DFT results

r2SCAN predicts that Y5N (space group R-3m) has a constant-volume heat capacity at 50 K of 51.0 J/(mol K), a constant-volume heat capacity at 100 K of 99.6 J/(mol K), a constant-volume heat capacity at 200 K of 131.4 J/(mol K), a constant-volume heat capacity at 298 K of 140.4 J/(mol K), a constant-volume heat capacity at 600 K of 147.0 J/(mol K) and a constant-volume heat capacity at 1000 K of 148.8 J/(mol K). r2SCAN, harmonic, at constant volume gives intermetallic YAu2Zn3 (space group P6/mmm) (element: Zn) a C_V(298 K) from r2SCAN harmonic phonons of 145.2 J/(mol K). r2SCAN predicts that LaRuIrB2 (lanthanum ruthenium iridium boride) (space group I-4m2) has an energy above hull (E_hull) of 36 meV per atom, a cohesive energy E_c of 6.63 eV per atom, a density of states at the Fermi level of 0.21 per eV per atom, a band value of the electronic specific heat coefficient of 2.45 mJ/(mol K²), a mass per unit volume of 9.53 g/cm3 and a SOC-corrected formation energy of -0.681 eV per atom. r2SCAN+rVV10 predicts that La4Ag5Sb7 (space group I-42m) has an energy above hull (E_hull) of 44 meV per atom, a cohesive energy E_c of 4.06 eV per atom, a density of states at the Fermi level of 0.16 per eV per atom, a band value of the electronic specific heat coefficient of 6.1 mJ/(mol K²), a mass per unit volume of 7.76 g/cm3 and a SOC-corrected formation energy of -0.794 eV per atom. r2SCAN predicts that SrCu2Si (space group Pmmn) has an energy above hull (E_hull) of 17 meV per atom, a cohesive energy E_c of 3.87 eV per atom, a density of states at the Fermi level of 0.28 per eV per atom, a band value of the electronic specific heat coefficient of 2.64 mJ/(mol K²) and a mass per unit volume of 5.18 g/cm3. r2SCAN gives intermetallic Ti6PtGa5 (space group Immm) an energy above hull (E_hull) of 6 meV per atom, a cohesive energy E_c of 4.61 eV per atom, a density of states at the Fermi level of 0.61 per eV per atom, a band value of the electronic specific heat coefficient of 17.2 mJ/(mol K²), a mass per unit volume of 7.42 g/cm3 and a SOC-corrected formation energy of -0.610 eV per atom. r2SCAN gives intermetallic BaMg11Pd (space group C2/m) an energy above hull (E_hull) of 34 meV per atom, a cohesive energy E_c of 2.06 eV per atom, a density of states at the Fermi level of 0.52 per eV per atom, a band value of the electronic specific heat coefficient of 15.9 mJ/(mol K²) and a mass per unit volume of 2.72 g/cm3. PBEsol+DMFT gives Ti2GaP (titanium gallium phosphide) (space group R-3m) a Sommerfeld coefficient of 7.836 mJ/(mol K²). PBEsol+DMFT gives Hf3NbC4 (hafnium niobium carbide) (space group P4/mmm) (on the lattice of Hf3ZrC4) a Sommerfeld coefficient of 4.032 mJ/(mol K²). r2SCAN+rVV10 gives RbAgRhCl6 (space group P312) an energy above hull (E_hull) of 95 meV per atom, a cohesive energy E_c of 3.05 eV per atom, a density of states at the Fermi level of 1.04 per eV per atom, a band value of the electronic specific heat coefficient of 22.05 mJ/(mol K²) and a mass per unit volume of 3.28 g/cm3. PET-MAD, harmonic, at constant volume, on a structure that the potential relaxed and DFT didn't gives Sr3BiO5 (strontium bismuth oxide) (space group P1) a MLIP harmonic C_V(298 K) of 192.6 J/(mol K). r2SCAN+rVV10 gives GeIrTe4 (space group C2/m) an energy above hull (E_hull) of 50 meV per atom, a cohesive energy E_c of 3.80 eV per atom, a density of states at the Fermi level of 0.45 per eV per atom, a band value of the electronic specific heat coefficient of 6.36 mJ/(mol K²), a mass per unit volume of 8.31 g/cm3 and a SOC-corrected formation energy of -0.185 eV per atom. PBEsol+DMFT predicts that intermetallic Nb4W2CoAg (space group R-3m) has a Sommerfeld coefficient of 40.888 mJ/(mol K²). PBEsol+DMFT predicts that TiNb4AlC2 (titanium niobium aluminum carbide) (space group P-6m2) has a Sommerfeld coefficient of 17.840 mJ/(mol K²). r2SCAN predicts that intermetallic Sc2Pd (space group P-62m) has an energy above hull (E_hull) of 66 meV per atom, a cohesive energy E_c of 4.65 eV per atom, a density of states at the Fermi level of 1.19 per eV per atom, a band value of the electronic specific heat coefficient of 8.46 mJ/(mol K²) and a mass per unit volume of 5.25 g/cm3. PBEsol+DMFT predicts that intermetallic MgScRh (space group I4mm) has a Sommerfeld coefficient of 2.361 mJ/(mol K²). r2SCAN+rVV10 predicts that Cu3NpBr8 (copper neptunium bromide) (space group R-3m) has an energy above hull (E_hull) of 52 meV per atom, a cohesive energy E_c of 3.31 eV per atom, a density of states at the Fermi level of 0.66 per eV per atom, a band value of the electronic specific heat coefficient of 18.6 mJ/(mol K²), a mass per unit volume of 5.63 g/cm3 and a SOC-corrected formation energy of -0.871 eV per atom. r2SCAN+rVV10 gives non-crystalline Si–La–Zr–O–N (25.6 at.% Si, 7.6 at.% La, 5 at.% Zr, 40.2 at.% O and 21.6 at.% N) (remark: a learned potential made the glass) a S_vib at T = 300 K of 1.90 k_B per atom and a zero-point vibrational energy of 92.0 meV per atom. r2SCAN predicts that MgScS2 (magnesium scandium sulfide) (space group R-3m) has an energy above hull (E_hull) of 91 meV per atom, a cohesive energy E_c of 4.72 eV per atom, a density of states at the Fermi level of 0.42 per eV per atom, a band value of the electronic specific heat coefficient of 4.00 mJ/(mol K²) and a mass per unit volume of 3.13 g/cm3. r2SCAN predicts that SrPdAgGa2 (space group I-4m2) has an energy above hull (E_hull) of 52 meV per atom, a cohesive energy E_c of 3.41 eV per atom, a density of states at the Fermi level of 0.42 per eV per atom, a band value of the electronic specific heat coefficient of 5.00 mJ/(mol K²) and a mass per unit volume of 7.00 g/cm3. r2SCAN+rVV10 gives HfPSe (space group P4/nmm) an energy above hull (E_hull) of 79 meV per atom, a cohesive energy E_c of 5.53 eV per atom, a density of states at the Fermi level of 0.24 per eV per atom, a band value of the electronic specific heat coefficient of 1.71 mJ/(mol K²), a mass per unit volume of 8.27 g/cm3 and a SOC-corrected formation energy of -1.212 eV per atom. r2SCAN predicts that intermetallic YCoZn (space group Pnma) has an energy above hull (E_hull) of 128 meV per atom, a cohesive energy E_c of 3.61 eV per atom, a density of states at the Fermi level of 0.67 per eV per atom, a band value of the electronic specific heat coefficient of 4.74 mJ/(mol K²) and a mass per unit volume of 6.56 g/cm3. r2SCAN gives Pd8Au2S (palladium gold sulfide) (space group P-1) an energy above hull (E_hull) of 17 meV per atom, a cohesive energy E_c of 4.00 eV per atom, a density of states at the Fermi level of 0.50 per eV per atom, a band value of the electronic specific heat coefficient of 12.9 mJ/(mol K²), a mass per unit volume of 12.28 g/cm3 and a SOC-corrected formation energy of -0.122 eV per atom. r2SCAN+rVV10 gives K2PdBrCl3 (space group Amm2) a constant-volume heat capacity at 50 K of 70.0 J/(mol K), a constant-volume heat capacity at 100 K of 123.2 J/(mol K), a constant-volume heat capacity at 200 K of 156.8 J/(mol K), a constant-volume heat capacity at 298 K of 165.9 J/(mol K), a constant-volume heat capacity at 600 K of 172.2 J/(mol K) and a constant-volume heat capacity at 1000 K of 173.6 J/(mol K). PBEsol predicts that SnHfSi2O8 (space group C2/m) has a lowest zone-center optical phonon frequency (negative if imaginary) of 95.30 cm⁻¹, an average electronic part of the relative permittivity of 4.197, a linear CTE α_avg (300 K) of 4.271 ppm/K, a Grüneisen coefficient at a temperature of 300 K of 1.110, a C_p at 300 K of 208.2 J/(mol K) and an entropy at 298.15 K of 174.4 J/(mol K). PBEsol+DMFT predicts that intermetallic VPtGa (space group Cmcm) has a Sommerfeld coefficient of 15.939 mJ/(mol K²). r2SCAN gives intermetallic Gd3In (space group Pm-3m) an energy above hull (E_hull) of 0.0 meV per atom, a cohesive energy E_c of 4.00 eV per atom, a density of states at the Fermi level of 0.73 per eV per atom, a band value of the electronic specific heat coefficient of 6.92 mJ/(mol K²) and a mass per unit volume of 8.35 g/cm3. a learned potential, quasi-harmonic to first order, at constant pressure, without any electrons' part, on a structure that the potential relaxed and DFT didn't predicts that CoTi2O5 (cobalt titanium oxide) (space group Cmcm) has a molar heat capacity C_p at 300 K using a machine-learning force field of 150.4 J/(mol K). r2SCAN+rVV10 gives BiCuSnTe3 (space group P21/m) an energy above hull (E_hull) of 70 meV per atom, a cohesive energy E_c of 3.10 eV per atom, a density of states at the Fermi level of 0.27 per eV per atom, a band value of the electronic specific heat coefficient of 3.78 mJ/(mol K²), a mass per unit volume of 7.00 g/cm3 and a SOC-corrected formation energy of -0.129 eV per atom. r2SCAN predicts that intermetallic Ti5Ta2Mo5 (space group C2/m) has an energy above hull (E_hull) of 78 meV per atom, a cohesive energy E_c of 5.68 eV per atom, a density of states at the Fermi level of 1.24 per eV per atom, a band value of the electronic specific heat coefficient of 35.2 mJ/(mol K²), a mass per unit volume of 9.14 g/cm3 and a SOC-corrected formation energy of -0.058 eV per atom. r2SCAN gives intermetallic Sc3AuIn2 (space group P4/mmm) an energy above hull (E_hull) of 30 meV per atom, a cohesive energy E_c of 4.02 eV per atom, a density of states at the Fermi level of 0.60 per eV per atom, a band value of the electronic specific heat coefficient of 8.46 mJ/(mol K²), a mass per unit volume of 7.25 g/cm3 and a SOC-corrected formation energy of -0.650 eV per atom. r2SCAN predicts that La8GaGe5 (lanthanum gallium germanide) (space group I-4) has an energy above hull (E_hull) of 28 meV per atom, a cohesive energy E_c of 4.72 eV per atom, a density of states at the Fermi level of 0.55 per eV per atom, a band value of the electronic specific heat coefficient of 18.1 mJ/(mol K²) and a mass per unit volume of 6.18 g/cm3.